| formula | space group | system | theory | computed band gap with spin-orbit coupling [eV] |
|---|---|---|---|---|
| Hf₃VIr₁₂ | P4/mmm | - | DFT (r2SCAN) | 0.00 |
| Ba2Cu2SbAs | P-6m2 | - | hybrid DFT (HSE06) | 0.00 |
| Mg₃CuAu₂ | Cmmm | - | DFT (r2SCAN) | 0.00 |
| (AlₓSc₁₋ₓ)₂O₃ (x = 0.9375) | R3̄c | disordered solid solution | hybrid DFT (HSE06) | 7.56 |
| La₃Pd₄Pt₂Si₆ | P4mm | - | DFT (r2SCAN) | 0.00 |
| Sr₂LuRuO₆ | P2₁/c | - | hybrid DFT (HSE06) | 2.32 |
| SrRh₂Sn₄ | Pnma | - | DFT (r2SCAN) | 0.00 |
| Ca₂IrAuC | P4/mmm | - | DFT (r2SCAN) | 0.00 |